[r2SCAN+rVV10] Eu4OCl6 [P63mc, No. 186]: effective mass of conduction electrons within the a–b plane = 0.49 m₀, electron mass parallel to the c-axis = 0.42 m₀
[HSE06] ordered PbGe0.5Sn0.5 [P3m1, No. 156], -2.4% isotropic strain within the (0001) plane: mean atomic volume = 33.8 Å³ per atom
[optB86b-vdW] PbGe2As3 [C2/m, No. 12]: formation energy = 0.08 eV per atom
[r2SCAN] Sr2MgAu4Ge3 [P-4m2, No. 115] (remark: metallic, and in good metals electrons carry most of the heat): Pugh's ratio B/G = 2.62, speed of longitudinal sound waves = 3.51 km/s, transverse speed of sound = 1.77 km/s, mean sound velocity v_m = 1.98 km/s, Θ_D = 212 K, amorphous limit of the lattice thermal conductivity = 0.50 W/(m K)
[PET-OMat-S (machine-learned potential)] WMo5 [C2/m, No. 12]: wavenumber of the lowest-lying optical phonon at the Brillouin zone centre (negative if imaginary) = 132.5 1/cm
[r2SCAN] Ba2AgZn6Ga [C2/m]: ε_2 at 0.5 eV excluding the intraband (Drude) term = 82, ε_2 at 0.75 eV excluding the intraband (Drude) term = 59, ε_2 at 1 eV excluding the intraband (Drude) term = 40, ε_2 at 1.25 eV excluding the intraband (Drude) term = 30, ε_2 at 1.5 eV excluding the intraband (Drude) term = 22, ε_2 at 2 eV excluding the intraband (Drude) term = 16
[r2SCAN] CsAmW2O8 [C2/c, No. 15]: first-neighbor distance r(W–O) = 1.77 angstrom, first-neighbor distance r(Am–O) = 2.38 angstrom, first-neighbor distance r(Cs–O) = 2.98 angstrom
[r2SCAN] NdPt2B [P6222, No. 180], (10-10) slab, terminated by 2 Pt, with NdB beneath and, on the other side, Pt-terminated, with Nd2B2 beneath: averaged surface energy E_surf = 1.72 J m⁻², isotropic part of the mean tensile surface stress = 1.1 N/m
[r2SCAN] SrY3(BO3)4 [R32]: formation energy = -3.13 eV per atom
[r2SCAN shifted to the HSE06 gap] Sc2ZrMoO8 [Cmmm, No. 65]: direct absorption onset at α = 1 μm⁻¹ = 3.55 eV, calculated absorption onset relative to the band gap = 0.63 eV, direct absorption onset at α = 10 μm⁻¹ = 3.93 eV, direct absorption coefficient at 589 nm = 0.00 per μm, ideal solar cell efficiency η (thickness L = 0.5 μm, direct absorption) = 1.6 %
[r2SCAN] HfTiNb3 [Cmcm]: Hf 5d PDOS per atom integrated over occupied states = 3.0, centroid of the occupied Hf 5d PDOS (E_F = 0) = -1.63 eV, Ti 3d PDOS per atom integrated over occupied states = 2.8, centroid of the occupied Ti 3d PDOS (E_F = 0) = -1.21 eV, Nb 4d PDOS per atom integrated over occupied states = 4.3, centroid of the occupied Nb 4d PDOS (E_F = 0) = -1.56 eV
[r2SCAN + SOC] SrCrF4 [C2/c, No. 15]: orbital moment of Cr with magnetisation in the [0.52 0 1] direction = -0.035 μ_B
[HSE06] SrMgPd2 [R-3m, No. 166]: calculated VBM–CBM gap = 0.00 eV
[r2SCAN] amorphous Si-Zn-O (cation ratio Si:Zn = 80:20) (remark: a learned potential made the glass): static dielectric constant = 4.961
[r2SCAN] FeNiPt2 [Pmmm]: elastic stiffness constant C44 = 123 GPa, elastic stiffness constant C55 = 62.6 GPa, elastic stiffness constant C66 = 115 GPa
[r2SCAN] AcAgOS [P4/nmm, No. 129]: calculated smallest valence-to-conduction band separation at the same k-point = 1.61 eV, calculated SOC-corrected band gap = 1.57 eV